With DFT (r2SCAN), we obtain for V$_5$MoAl$_2$ [P-4m2] an energy above hull of 75 meV/atom, a cohesive energy of 4.72 eV/atom, a states at Fermi level of 0.90 per eV per atom, an unenhanced Sommerfeld coefficient of 16.96 mJ/(mol K²) and a density of 6.02 g/cm³.
Calculations on Ti$_4$MnIn$_2$Ga [Pmmm] (double counting: fixed, bands: r2scan, kelvin: 600) with r2SCAN+DMFT at 600 K with a fixed double counting yield a magnetic ions' share of the states at the poorer edge of the gap by DMFT, taken as 0 if there is no gap or a wide band sets it of 0.00 % and an electronic heat capacity coefficient by DMFT of 36.0 mJ/(mol K²).
With DFT (r2SCAN), we obtain for Sr$_2$AgSi$_3$ [Fmmm] an energy above hull of 0.0 meV/atom, a cohesive energy of 3.94 eV/atom, a states at Fermi level of 0.12 per eV per atom, an unenhanced Sommerfeld coefficient of 1.74 mJ/(mol K²) and a density of 4.25 g/cm³.
Calculations on LiCr$_2$AlSi$_2$ [P4mm] (double counting: fixed, bands: r2scan, kelvin: 600) with r2SCAN+DMFT at 600 K with a fixed double counting yield a magnetic ions' share of the states at the poorer edge of the gap by DMFT, taken as 0 if there is no gap or a wide band sets it of 0.00 % and an electronic heat capacity coefficient by DMFT of 38.4 mJ/(mol K²).
With DFT (r2SCAN), we obtain for Mn$_6$AlSi [P4/mmm] an energy above hull of 48 meV/atom, a cohesive energy of 3.64 eV/atom, a states at Fermi level of 0.46 per eV per atom, an unenhanced Sommerfeld coefficient of 8.72 mJ/(mol K²) and a density of 6.11 g/cm³.
With DFT (r2SCAN), we obtain for Cr$_2$FePd$_9$ [P4/mmm] an energy above hull of 6 meV/atom, a cohesive energy of 4.20 eV/atom, a states at Fermi level of 1.01 per eV per atom, an unenhanced Sommerfeld coefficient of 28.7 mJ/(mol K²) and a density of 10.56 g/cm³.
Calculations on Al2AsSb [R-3m] with DFT-PBEsol yield a lowest optical phonon at the zone centre (negative if imaginary) of 97.16 cm⁻¹, a mean linear thermal expansion coefficient at 300 K of 15.13 10⁻⁶/K, a thermal expansion coefficient across the c axis at 300 K of 15.36 10⁻⁶/K, a thermal expansion coefficient along the c axis at 300 K of 14.66 10⁻⁶/K, a mean Grüneisen parameter at 300 K of 1.812 and a heat capacity at constant pressure at 300 K of 98.00 J/(mol K).
Calculations on Na$_2$ZnSn$_2$S$_6$ [Fdd2] with r2SCAN+rVV10 yield an isochoric heat capacity (50 K) of 84 J/(mol K), an isochoric heat capacity (100 K) of 158 J/(mol K), an isochoric heat capacity (200 K) of 228 J/(mol K), an isochoric heat capacity (298 K) of 251 J/(mol K), an isochoric heat capacity (600 K) of 268 J/(mol K) and an isochoric heat capacity (1000 K) of 272 J/(mol K).
Calculations on Sr3NiPtO6 [R-3c] with r2SCAN+U yield an isochoric heat capacity (50 K) of 43 J/(mol K), an isochoric heat capacity (100 K) of 113 J/(mol K), an isochoric heat capacity (200 K) of 191 J/(mol K), an isochoric heat capacity (298 K) of 228 J/(mol K), an isochoric heat capacity (600 K) of 261 J/(mol K) and an isochoric heat capacity (1000 K) of 270 J/(mol K).
With DFT (r2SCAN), we obtain for Sc$_3$PdZn$_8$ [R3m] an energy above hull of 16 meV/atom, a cohesive energy of 2.75 eV/atom, a states at Fermi level of 0.50 per eV per atom, an unenhanced Sommerfeld coefficient of 14.0 mJ/(mol K²) and a density of 6.72 g/cm³.
Calculations on Y$_2$Sc$_4$Al$_3$C$_3$ [C2/c] with DFT (r2SCAN) yield an energy above hull of 69 meV/atom, a cohesive energy of 5.39 eV/atom, a states at Fermi level of 0.49 per eV per atom, an unenhanced Sommerfeld coefficient of 13.8 mJ/(mol K²) and a density of 3.58 g/cm³.
With DFT (r2SCAN), we obtain for Au$_5$Al$_4$ [Immm] an energy above hull of 88 meV/atom, a cohesive energy of 3.79 eV/atom, a states at Fermi level of 0.22 per eV per atom, an unenhanced Sommerfeld coefficient of 4.59 mJ/(mol K²), a density of 12.22 g/cm³ and a formation energy with spin-orbit coupling of -0.318 eV/atom.
With PET-OMAD-S (machine-learned potential), we obtain for tetragonal InGaAl2P4 [P-4m2, #115] a lowest optical phonon at the zone centre (negative if imaginary) of 64.35 cm⁻¹, a mean linear thermal expansion coefficient at 300 K of 3.780 10⁻⁶/K, a mean Grüneisen parameter at 300 K of 0.522, a heat capacity at constant pressure at 300 K of 172.72 J/(mol K) and an entropy at 298.15 K of 206.24 J/(mol K).
With DFT (r2SCAN), we obtain for Ag$_5$Ge$_2$O$_6$ [P-31m] an energy above hull of 72 meV/atom, a cohesive energy of 3.86 eV/atom, a states at Fermi level of 0.13 per eV per atom, an unenhanced Sommerfeld coefficient of 4.2 mJ/(mol K²) and a density of 8.01 g/cm³.
Calculations on CaSc2O4 [Cmcm] with a learned potential, harmonic, at constant volume, on a structure that the potential relaxed and DFT didn't yield a harmonic heat capacity at 298 K by a learned potential of 133.7 J/(mol K).
With PBEsol+DMFT, we obtain for CoRu$_2$ [Cmcm] (fixed CoNi$_2$ cell) an electronic heat capacity coefficient γ of 8.346 mJ/(mol K²).